DFT results

| compound | space group | method | remark | result |
|---|---|---|---|---|
| NaHg4F5 | Pmn21 | r²SCAN | - | magnetic moment 0.00 μB/formula unit |
| LiNiF4 | I41md | r2SCAN+U | - | net magnetic moment 1.00 μB/formula unit |
| NaNbF6 | Fm-3m | r²SCAN | - | total magnetic moment 0.00 μB per formula unit |
| hexagonal NbSi2 | - | HSE06+D3 | - | magnetic moment per formula unit 0.00 μB |
| MnFeAl2 | P4/mmm | r2SCAN+SOC | other calculations of this phase find no net moment | net moment 2.69 μB/formula unit |
| Pt3Te2 | R-3m | r2SCAN+rVV10 | - | magnetic moment 0.00 μB per formula unit |
| Ba2Mn2TiSi2O9(PO4) | P-1 | r2SCAN+U | the magnetic order is undecided | magnetic moment 9.00 μB per formula unit |
| BiBr3 | P21/c | r2SCAN+D4 | - | total spin moment 0.00 μB per formula unit |